With HSE, we obtain for rhombohedral In₄CdP₄Se (#160) a magnetic moment of 0.00 μB per formula unit.

Calculations on orthorhombic NiSc₃Ge₃ (#62) with GGA-PBE yield a magnetic moment of 0.00 μB/formula unit.

Calculations on orthorhombic BiPd₄Li₃ (#51) with r²SCAN yield a net moment per formula unit of 0.00 μB.

With r2SCAN+U, we obtain for orthorhombic Mn₃GeO₅ (#21) a net magnetic moment of 0.00 μB per formula unit.

With r²SCAN, we obtain for rhombohedral In₃O₃N (#166) a magnetic moment of 0.00 μB per formula unit.

With r2SCAN+rVV10, we obtain for rhombohedral W₂TaNaN₄ (#166) a total spin moment of 0.00 μB/formula unit.

With r²SCAN, we obtain for Re3MnC (P63mc) a total magnetic moment per formula unit of 0.00 μB.

Calculations on orthorhombic Al₂AgFe₃B₃ (#63) with GGA-PBEsol (remark: the magnetic order is undecided) yield a magnetic moment of 3.32 μB/formula unit.

Calculations on orthorhombic MnRb₂Te₂ (#72) with GGA-PBEsol (remark: other calculations of this phase find no net moment) yield a total magnetic moment of 5.0 μB per formula unit.

Calculations on monoclinic FeZnSi₂O₆ (#15) with r2SCAN+rVV10 (remark: the magnetic order is undecided) yield a magnetic moment of 4.0 μB/formula unit.

With r2SCAN+rVV10, we obtain for trigonal Ti₂PtTe₄ (#143) (remark: the magnetic order is undecided) a magnetic moment of 0.05 μB per formula unit.

Calculations on monoclinic Fe₃OsB₄ (#6) with MS2 (remark: another spin order may be lower) yield a total magnetic moment of 5.16 μB per formula unit.

With r²SCAN, we obtain for tetragonal Ni₂CoFe (#123) a total spin moment of 5.97 μB per formula unit.

Calculations on monoclinic LiGe₂ICl₄ (#5) with rev-vdW-DF2 yield a net moment m per formula unit of 0.00 μB.

With PBE+U, we obtain for triclinic Mo₃Mn₂Sr₆O₁₈ (#1) (remark: another spin order may be lower) a magnetic moment of 8.00 μB/formula unit.

With GGA-PBEsol, we obtain for monoclinic Cu₅NiPt₄ (#12) (remark: another spin order may be lower) a total magnetic moment per formula unit of 0.64 μB.